Task: estimate the DFT (r2SCAN) result for tetragonal Rh5RuNi2 (I4/mmm, no. 139).
Answer: magnetization 0.66 T and spin polarization P at the Fermi energy -21 %

Q: What does DFT (r2SCAN) give for cubic Al2CoTa3N (Fd-3m, no. 227)?
A: The number of electrons in occupied 5d states per Ta atom is 3.9, the Ta 5d-band center vs. EF (occupied states) is -3.05 eV, the number of electrons in occupied 3d states per Co atom is 7.9, the Co 3d-band center vs. EF (occupied states) is -2.10 eV, the number of electrons in occupied 3p states per Al atom is 2.4 and the Al 3p-band center vs. EF (occupied states) is -3.73 eV.

Q: What does DFT (r2SCAN) give for hexagonal MnLaGe3 (P63/mmc, no. 194)?
A: The EFG Vzz (La) is 1.70 ×10²¹ V/m², the η of the EFG at La is 0.00, the unsigned quadrupole coupling constant (QCC) of La is 8.48 MHz, the highest NQR transition frequency for La is 1.82 MHz, the EFG Vzz (Mn) is -1.46 ×10²¹ V/m² and the η of the EFG at Mn is 0.00.

Task: estimate the r2SCAN+rVV10 result for rhombohedral Cu3Rb2KP2 (R-3m, no. 166).
Answer: harmonic average of the effective mass of holes over crystal directions 1.167 mₑ

Task: estimate the LAK result for orthorhombic Sn3Si2 (Imma, no. 74) (remark: doubtful: it includes the strain energy of another functional's geometry).
Answer: E_f 0.2 eV/atom

Q: What does PET-MAD-S 1.6 (machine-learned potential) give for In5GaSb6 (P3m1)?
A: The Hill-averaged shear modulus GH is 20.87 GPa, the Hill-averaged Young's modulus is 54.06 GPa, the elastic constant C11 is 74.41 GPa, the elastic constant C12 is 32.01 GPa, the elastic constant C13 is 23.48 GPa and the elastic constant C33 is 88.95 GPa.

Q: What does DFT (r2SCAN) give for tetragonal CuCo2Si2 (P4/mbm, no. 127)?
A: The E_f is -0.3 eV/atom.

Task: estimate the r2SCAN with HSE06 band edges result for O vacancy in orthorhombic SrSnO3 (Pnma) (site 4c at 0.49 0.25 0.57) (remark: further charges may be stable).
Answer: ZPL for capture of a valence-band hole (initial charge state +1) 2.51 eV, ⟨ħω⟩ (h⁺ capture, initial q = +1) 47 meV and PL peak position for radiative hole capture by the +1 charge state 1.50 eV

Q: What does r2SCAN+rVV10 give for monoclinic C10H9F3N2O (P21, no. 4)?
A: The conduction-band effective mass is 6.30 mₑ.

Q: What does DFT (r2SCAN) give for monoclinic Sr2CuAs2O8 (C2/m, no. 12) (for T = 300 K)?
A: The cubic force at classical thermal amplitudes (% of harmonic) is 16, the four-phonon share of heat-carrying phonon scattering in per cent is 19 and the off-diagonal contribution to lattice thermal conductivity in percent is 18.

Q: What does DFT (r2SCAN) give for orthorhombic HfCa2S4 (Pbam, no. 55)?
A: The computed minimum vertical gap between the valence and conduction bands is 1.79 eV and the computed E_gap with SO coupling is 1.78 eV.

Task: estimate the r2SCAN with HSE06 band edges result for interstitial Se in BaCu2Se2 (Pnma) (in the growth that favours it most) (remark: further charges may be stable).
Answer: ΔHf (EF = E_VBM + Eg/2) 2.10 eV

Task: estimate the DFT (r2SCAN) result for orthorhombic AlInN2 (Pmc21, no. 26).
Answer: elastic stiffness constant C44 79.8 GPa, elastic stiffness constant C55 76.6 GPa and elastic stiffness constant C66 74.8 GPa

Q: What does DFT (r2SCAN) give for trigonal ZrTlLiF6 (P-31c, no. 163)?
A: The energy above the convex hull is 44 meV atom⁻¹, the atomisation energy per atom is 5.01 eV/atom, the D_calc is 4.51 g/cm3 and the formation energy per atom including spin-orbit coupling is -3.360 eV/atom.

Q: What does r2SCAN+rVV10 give for the (001) surface of C8H7NdO9 (P-1) (ending in O (out of HO) over O, half a plane of C, H, H (out of HO) and HO)?
A: The specific surface energy is 0.4 J/m2.

Task: estimate the DFT (r2SCAN) result for monoclinic SnRbFrO3 (C2/c, no. 15).
Answer: EFG Vzz (Fr) -24.2 ×10²¹ V/m², η of the EFG at Fr 0.80, EFG Vzz (Rb) 5.32 ×10²¹ V/m², η of the EFG at Rb 0.92, unsigned quadrupole coupling constant (QCC) of Rb 17.2 MHz and highest NQR transition frequency for Rb 9.71 MHz

Q: What does DFT (r2SCAN) give for orthorhombic MoVHf (Imma, no. 74)?
A: The reflectance at a wavelength of 450 nm is 63 %, the reflectance at a wavelength of 550 nm is 65 %, the reflectance at a wavelength of 633 nm is 62 % and the reflectance at a wavelength of 650 nm is 62 %.

Q: What does r2SCAN+rVV10 give for La3AgN (Cmcm)?
A: The EFG Vzz (Ag) is 4.92 ×10²¹ V/m², the η of the EFG at Ag is 0.88, the EFG Vzz (N) is 0.63 ×10²¹ V/m², the η of the EFG at N is 0.62, the unsigned quadrupole coupling constant (QCC) of N is 0.309 MHz and the highest NQR transition frequency for N is 0.280 MHz.

Task: estimate the DFT (r2SCAN) result for tetragonal Cu5Ta(101) surface (P4/mmm, no. 123) (thickness t = 7.8 Å).
Answer: average nearest-neighbor distance 2.483 angstrom, slab thickness d between the centres of the outermost atoms 6.832 angstrom and smallest interatomic separation 2.431 angstrom

Q: What does r2SCAN+rVV10 shifted to the HSE06 gap give for AgIn5Se8 (C2)?
A: The computed offset of the absorption onset above the band gap is 0.17 eV, the direct absorption onset at α = 10 μm⁻¹ is 2.60 eV, the absorption coefficient at 589 nm from direct transitions is 2.9 per μm and the maximum theoretical PV efficiency for a 0.5-micrometer-thick absorber (direct absorption only) is 26.9 %.

Q: What does r2SCAN+rVV10 give for F-43m ZnSe(110) on P42/mnm Bi2MgO6(110)?
A: The W_sep is 1.19 J/m2 and the minimum distance across the interface d_min is 1.78 angstrom.

Q: What does DFT (r2SCAN) give for L11 NiCu (R-3m)?
A: The ε′(633 nm) is -11 and the dielectric loss factor ε″ at 633 nm wavelength is 21.

Q: What does rev-vdW-DF2 give for orthorhombic ZrSe5 (Cmcm, no. 63)?
A: The surface energy weighted by Wulff facet area fractions is 0.29 J/m2, the surface area fraction of the dominant form on the equilibrium crystal shape is 55 %, the equilibrium morphology flatness is 3.18, the elongation of the crystal's equilibrium form is 1.44, the particle sphericity from the Wulff construction is 0.70 and the E_f of a 5 nm nanoparticle is -0.626 eV/atom.

Q: What does r2SCAN + spin-orbit coupling give for tetragonal TiPdSr2O6 (I4/m, no. 87) (remark: The undoped crystal's own electrons and holes change the coefficient by 10 μV/K or more up to 10¹⁸ per cm³ at 600 K and up to 10¹⁹ at 900 K, and the second set's often at heavier doping and lower temperature too. Those values, of which some even have their sign reversed, hang on the gap, and on giving electrons and holes the same relaxation time. r2SCAN usually makes a gap too narrow. HSE06 gives these bands a gap of 2.27 eV)?
A: The undoped thermopower at 600 K with ∇T along a is -785 μV/K, the undoped thermopower at 900 K with ∇T along a is -522 μV/K, the intrinsic Seebeck coefficient along the c axis at 600 K is -404 μV/K and the intrinsic Seebeck coefficient along the c axis at 900 K is -406 μV/K.